r²SCAN with HSE06 band edges gives a vacant bismuth site (VBi) in Bi10Mo3O24 in C2 (4c site at fractional coordinates (0.24, 0.48, 0.81), growth optimized for forming this defect) (remark: further charges may be stable) a formation energy in the +1 charge state with the Fermi level at the valence band maximum of 1.35 eV, a formation energy in the 0 charge state with the Fermi level at the valence band maximum of 3.01 eV, a formation energy in the -1 charge state with the Fermi level at the valence band maximum of 4.77 eV and a formation energy in the -3 charge state with the Fermi level at the valence band maximum of 7.76 eV. r²SCAN with HSE06 band edges gives O vacancy in Ag2(NO3)Br in Pnma (site 8d at 0.07 0.04 0.62, in equilibrium with the phases into which the crystal would decompose) (remark: further charges may be stable; By its imaginary polar vibration the perfect crystal would distort at 0 K, and these numbers are for the undistorted form) a formation energy in the 0 charge state with the Fermi level at the valence band maximum of 0.90 eV. r²SCAN with HSE06 band edges gives Ag on Mg's site in Ag2MgSnS4 in P-42m (in the growth that favours it most) a formation energy in the +2 charge state with the Fermi level at the valence band maximum of 1.08 eV, a formation energy in the +1 charge state with the Fermi level at the valence band maximum of 0.55 eV, a formation energy in the 0 charge state with the Fermi level at the valence band maximum of 0.35 eV and a formation energy in the -1 charge state with the Fermi level at the valence band maximum of 1.04 eV. r²SCAN with HSE06 band edges gives yttrium incorporated on the strontium sublattice (YSr) in rock-salt OSr in Fm-3m (at the allowed chemical potentials that minimize its formation energy) (remark: further charges may be stable) a formation energy in the +1 charge state with the Fermi level at the valence band maximum of -3.92 eV and a formation energy in the 0 charge state with the Fermi level at the valence band maximum of 0.85 eV. r²SCAN with HSE06 band edges gives a vacant copper site (VCu) in Ag3Cu3P2S8 in P1 (at (0.49, 0.86, 0.75) on Wyckoff site 1a, growth optimized to form this defect) a formation energy in the 0 charge state with the Fermi level at the valence band maximum of 0.40 eV and a formation energy in the -1 charge state with the Fermi level at the valence band maximum of 0.53 eV. r²SCAN with HSE06 band edges gives hydrogen in an interstitial position (H_i) in Bi3In4S10 in P-1 (at the allowed chemical potentials that minimize its formation energy) a formation energy in the +1 charge state with the Fermi level at the valence band maximum of 0.11 eV, a formation energy in the 0 charge state with the Fermi level at the valence band maximum of 1.62 eV and a formation energy in the -1 charge state with the Fermi level at the valence band maximum of 2.72 eV. r²SCAN with HSE06 band edges gives a vacant lanthanum site (VLa) in AgLaOTe in P4/nmm (at the allowed chemical potentials that minimize its formation energy) a formation energy in the 0 charge state with the Fermi level at the valence band maximum of 2.73 eV, a formation energy in the -1 charge state with the Fermi level at the valence band maximum of 2.76 eV, a formation energy in the -2 charge state with the Fermi level at the valence band maximum of 2.86 eV and a formation energy in the -3 charge state with the Fermi level at the valence band maximum of 3.09 eV. r²SCAN with HSE06 band edges predicts that interstitial phosphorus (P_i) in luzonite-type In0.25Ga0.75P (at the allowed chemical potentials that minimize its formation energy) has a formation energy in the +3 charge state with the Fermi level at the valence band maximum of 2.46 eV, a formation energy in the +2 charge state with the Fermi level at the valence band maximum of 2.88 eV, a formation energy in the +1 charge state with the Fermi level at the valence band maximum of 2.73 eV, a formation energy in the 0 charge state with the Fermi level at the valence band maximum of 3.35 eV and a formation energy in the -1 charge state with the Fermi level at the valence band maximum of 4.71 eV. r²SCAN+rVV10 with HSE06 band edges gives fluorine incorporated on the sulfur sublattice (FS) in rhombohedral BS (at the allowed chemical potentials that minimize its formation energy) a formation energy in the +1 charge state with the Fermi level at the valence band maximum of 2.42 eV, a formation energy in the 0 charge state with the Fermi level at the valence band maximum of 3.42 eV and a formation energy in the -1 charge state with the Fermi level at the valence band maximum of 5.47 eV. r²SCAN with HSE06 band edges predicts that antisite gallium on the zinc sublattice (GaZn) in As4Ga2SiZn in I-42m (at the allowed chemical potentials that minimize its formation energy) has a formation energy in the +1 charge state with the Fermi level at the valence band maximum of -0.41 eV, a formation energy in the 0 charge state with the Fermi level at the valence band maximum of 1.26 eV and a formation energy in the -1 charge state with the Fermi level at the valence band maximum of 3.39 eV. r²SCAN+rVV10 with HSE06 band edges gives Te on Se's site in Zn4TeSe3 in R3m (site 3a at 0 0 0.06, in the growth that favours it most) a formation energy in the 0 charge state with the Fermi level at the valence band maximum of 0.03 eV. r²SCAN+rVV10 with HSE06 band edges predicts that interstitial bismuth (Bi_i) in BiIn3S4 in Cc (at the allowed chemical potentials that minimize its formation energy) (remark: further charges may be stable) has a formation energy in the +3 charge state with the Fermi level at the valence band maximum of -0.56 eV, a formation energy in the +2 charge state with the Fermi level at the valence band maximum of -0.12 eV, a formation energy in the +1 charge state with the Fermi level at the valence band maximum of 0.41 eV and a formation energy in the 0 charge state with the Fermi level at the valence band maximum of 1.60 eV. r²SCAN with HSE06 band edges predicts that silicon incorporated on the vanadium sublattice (Si_V) in ilmenite-type CuO3V in R-3 (at the allowed chemical potentials that minimize its formation energy) has a formation energy in the 0 charge state with the Fermi level at the valence band maximum of 2.12 eV and a formation energy in the -1 charge state with the Fermi level at the valence band maximum of 2.22 eV. r²SCAN with HSE06 band edges predicts that interstitial sulfur (S_i) in AgCuS in Cmcm (at the allowed chemical potentials that minimize its formation energy) (remark: further charges may be stable) has a formation energy in the 0 charge state with the Fermi level at the valence band maximum of 1.26 eV, a formation energy in the -1 charge state with the Fermi level at the valence band maximum of 2.47 eV and a formation energy in the -2 charge state with the Fermi level at the valence band maximum of 2.80 eV. r²SCAN with HSE06 band edges gives a vacant oxygen site (VO) in GeO8Y4 in Pnma (4c site at fractional coordinates (0.12, 0.25, 0.78), growth optimized for forming this defect) (remark: further charges may be stable) a formation energy in the +2 charge state with the Fermi level at the valence band maximum of -3.25 eV, a formation energy in the +1 charge state with the Fermi level at the valence band maximum of -0.07 eV and a formation energy in the 0 charge state with the Fermi level at the valence band maximum of 3.95 eV. r²SCAN+rVV10 with HSE06 band edges predicts that fluorine incorporated on the tellurium sublattice (FTe) in skippenite (Bi2Se2Te) (at the allowed chemical potentials that minimize its formation energy) has a formation energy in the +1 charge state with the Fermi level at the valence band maximum of 0.07 eV, a formation energy in the 0 charge state with the Fermi level at the valence band maximum of 1.07 eV and a formation energy in the -1 charge state with the Fermi level at the valence band maximum of 1.72 eV. r²SCAN with HSE06 band edges gives hydrogen in an interstitial position (H_i) in marcasite-type RuTe2 in Pnnm (at the allowed chemical potentials that minimize its formation energy) a formation energy in the +1 charge state with the Fermi level at the valence band maximum of 1.16 eV and a formation energy in the -1 charge state with the Fermi level at the valence band maximum of 2.91 eV. r²SCAN+rVV10 with HSE06 band edges predicts that chromium incorporated on the antimony sublattice (CrSb) in RbS2Sb in P-1 (Wyckoff 2i, x = 0.28, y = 0.99, z = 0.59, growth conditions giving the defect its lowest formation energy) (remark: further charges may be stable) has a formation energy in the +3 charge state with the Fermi level at the valence band maximum of 0.91 eV, a formation energy in the +2 charge state with the Fermi level at the valence band maximum of 0.79 eV, a formation energy in the +1 charge state with the Fermi level at the valence band maximum of 0.58 eV, a formation energy in the 0 charge state with the Fermi level at the valence band maximum of 1.16 eV and a formation energy in the -1 charge state with the Fermi level at the valence band maximum of 2.77 eV. r²SCAN with HSE06 band edges gives tellurium incorporated on the antimony sublattice (TeSb) in AgMgSb in I-4c2 (at the allowed chemical potentials that minimize its formation energy) (remark: further charges may be stable) a formation energy in the +1 charge state with the Fermi level at the valence band maximum of 0.78 eV and a formation energy in the 0 charge state with the Fermi level at the valence band maximum of 1.07 eV. r²SCAN with HSE06 band edges gives interstitial bismuth (Bi_i) in BiO8P2Y in I-4m2 (at the allowed chemical potentials that minimize its formation energy) (remark: further charges may be stable) a formation energy in the +3 charge state with the Fermi level at the valence band maximum of -2.40 eV, a formation energy in the +1 charge state with the Fermi level at the valence band maximum of 3.70 eV, a formation energy in the 0 charge state with the Fermi level at the valence band maximum of 7.67 eV, a formation energy in the -1 charge state with the Fermi level at the valence band maximum of 11.74 eV and a formation energy in the -2 charge state with the Fermi level at the valence band maximum of 16.81 eV. r²SCAN with HSE06 band edges gives vanadium incorporated on the tungsten sublattice in Ba2CaO6W in I4/m (at the allowed chemical potentials that minimize its formation energy) (remark: further charges may be stable) a formation energy in the -1 charge state with the Fermi level at the valence band maximum of 2.91 eV and a formation energy in the -2 charge state with the Fermi level at the valence band maximum of 6.65 eV. r²SCAN with HSE06 band edges predicts that fluorine incorporated on the oxygen sublattice (FO) in Ba4O10Sn3 in I4/mmm (4e site, x = 0, y = 0, z = 0.21, in the growth limit that most favours the defect) has a formation energy in the +1 charge state with the Fermi level at the valence band maximum of -2.28 eV. r²SCAN+rVV10 with HSE06 band edges predicts that a vacant calcium site (VCa) in Al2Ca5Sb6 in Pbam (at (0.17, 0.51, 0), Wyckoff 4g, synthesis conditions most conducive to this defect) (remark: further charges may be stable) has a formation energy in the -2 charge state with the Fermi level at the valence band maximum of 1.74 eV. r²SCAN with HSE06 band edges gives aluminum incorporated on the silicon sublattice (AlSi) in thortveitite-type In2O7Si2 (at the allowed chemical potentials that minimize its formation energy) (remark: further charges may be stable) a formation energy in the 0 charge state with the Fermi level at the valence band maximum of 2.20 eV and a formation energy in the -1 charge state with the Fermi level at the valence band maximum of 3.60 eV.